First-principles data

Task: estimate the HSE06 result for CaAl2Si2-type BaMg2As2.
Answer: cell volume 134.9 Å³ and number of atoms in the cell 5

Q: What does PBEsol give for Hf2MoSi2 in P4/mbm?
A: The cell volume (10 atoms) is 163.2 Å³.

Q: What does r2SCAN+U+rVV10 give for AuVI6 in C2/m?
A: The cell volume (16 atoms) is 566.6 Å³ and the volume per atom is 35.41 Å³.

Task: estimate the PBE result for In2CuSn in P3m1.
Answer: cell volume 94.36 Å³, number of formula units Z 1 and volume per atom 23.59 Å³

Task: estimate the MACE-MPA-0 (machine-learned potential) result for IrNi3Ge4 in P2_1/m.
Answer: cell volume 229.9 Å³, number of atoms in the cell 16 and volume per atom 14.37 Å³

Task: estimate the r2SCAN result for Ho2Ni2BeB6 in Cmmm.
Answer: cell volume (Z = 2) 224.0 Å³ and volume per atom 10.18 Å³

Task: estimate the r2SCAN+rVV10 result for CaBe(OH)4 in Cc.
Answer: cell volume 324.4 Å³, number of formula units Z 4 and volume per atom 8.110 Å³

Task: estimate the PET-OMat-S (machine-learned potential) result for MnZnO2 in Cm (remark: doubtful).
Answer: cell volume 106.3 Å³ and number of formula units Z 2

Task: estimate the LDA result for ordered In0.5Ga0.5P0.625As0.375 in P1.
Answer: cell volume (16 atoms) 373.9 Å³

Q: What does r2SCAN give for K2Na2OsO6 in C2/m?
A: The cell volume (22 atoms) is 332.6 Å³ and the volume per atom is 15.12 Å³.

Q: What does PBEsol give for Rh3Pd in Imm2?
A: The cell volume (8 atoms) is 110.5 Å³.

Q: What does r2SCAN+rVV10 give for Eu2NI in R-3m?
A: The cell volume (hexagonal axes) is 291.1 Å³ and the number of formula units Z is 3.